Simulation summary

LuTaO4 in P21/c / DFT (r2SCAN) / average Bader charge of Lu 2.26 e / average Bader charge of Ta 3.05 e / average Bader charge of O -1.33 e
Nb₂AgF₁₁ in Ibam, No. 72 / DFT (r2SCAN) / average Bader charge of Ag 0.91 e / average Bader charge of Nb 3.15 e / average Bader charge of F -0.66 e